Calculated properties

1. Cu3 O6 Sc1 (Cmmm), ε_[010] = -1.5%, uniaxial: DFT (r2SCAN) longest distance from Cu to its first shell of neighbours 2.000 Å, mean transverse strain 0.487 %